Computed values

Within r2SCAN with HSE06 band edges, the largely disordered BeIr–a-ZrO2 interface, with 4.5 interfacial O atoms per nm² (remark: a learned potential made the glass; doubtful) is found to have a Schottky barrier to the valence band of 3.324 eV.
orthorhombic FeK2O4 (space group Pnma) was studied in r2SCAN+U, where its maximum spin moment within an atomic sphere equals 1.42 μ_B and its energy difference E_non-AM − EAM between the most stable non-altermagnetic and altermagnetic orders equals -0.9 meV per magnetic atom.